When magnesium rhodium copper boride (MgRh₂CuB) [P4/mmm] is calculated with r²SCAN, the convex hull distance ΔE_hull is 93 meV/atom, the cohesive energy of the solid is 4.91 eV atom⁻¹, the density of states at the Fermi level is 0.08 per eV per atom, the bare linear specific-heat coefficient γb is 1.00 mJ/(mol K²) and the calculated density is 7.78 g/cm3. When the Zr-Rh-Zn compound ZrRh₆Zn₅ [Cmmm] is calculated with r²SCAN, the convex hull distance ΔE_hull is 0.0 meV/atom, the cohesive energy of the solid is 4.41 eV atom⁻¹, the density of states at the Fermi level is 0.36 per eV per atom, the bare linear specific-heat coefficient γb is 10.3 mJ/(mol K²) and the calculated density is 10.27 g/cm3.